Mg3ZnFe4P16O48 in P2 by r2SCAN+U → B$_0$ 69 GPa